Computed values

crystal & symmetry & theory & volume [Å³ per atom] \\
\hline
RhLiNaCl$_6$ & P-31c, No. 163 & r²SCAN & 22.4 \\